{"compound": "MnCd2Te3", "space_group": "P3m1", "system": "start: HSE06", "method": "spin-polarised G0W0 from HSE06 (with r²SCAN+U's spin-orbit coupling added)", "SOC-corrected G₀W₀ bandgap (HSE06 starting point) [eV]": 2.09, "CBM spin splitting (G0W0+SOC, HSE06 starting point) [eV]": 0.00}